Simulation summary

* tetragonal Al2Au4TiSc in P4/mmm, No. 123: BLYP cell volume (8 atoms) 146.6 Å³